Computed values

1. rhombohedral Ti2B2N (#166), spin-orbit: if heavy: r2SCAN meta-GGA ρph(300 K) along the best-conducting direction (r2SCAN, SOC-corrected where applicable) 13.12 μΩ cm, ρ_max/ρ_min over directions (r2SCAN, SOC-corrected where applicable) 1.53, Ziman resistivity ρe-ph at T = 77 K (r²SCAN plus SOC correction, if any) 0.87 μΩ cm, (1/ρ)(dρ/dT) of the phonon-limited resistivity at 300 K in r2SCAN with any SOC correction 0.474 % per K, Drude relaxation time at 300 K (r2SCAN, with any spin-orbit correction) 8.6 fs, unscreened plasma frequency (r2SCAN, spin-orbit corrected where applicable) 5.76 eV